Calculated properties

[r2SCAN meta-GGA] CaB₂TeO₆ (No. 9): net magnetization = 0.0 μ_B/atom
[r2SCAN+rVV10] Na3SnBi2 (P4/mmm): net magnetization = 0.0 μ_B/atom
[r2SCAN+rVV10] RbH₂PO₂ (No. 62): net magnetization = 0.0 μ_B/atom
[r2SCAN+rVV10] IrKH₂Cl₈ (No. 2): net magnetization = 0.0 μ_B/atom
[r2SCAN meta-GGA] VRhIr2 (Cmcm): net magnetization = 0.0 μ_B/atom
[r2SCAN+rVV10] HgSbSe (R-3m): net magnetization = 0.0 μ_B/atom
[r2SCAN+U] CoSc2IrO8 (Cmmm): net magnetization = 0.2 μ_B/atom
[r2SCAN meta-GGA] Sc₂Zn₂O₅ (No. 160): net magnetization = 0.0 μ_B/atom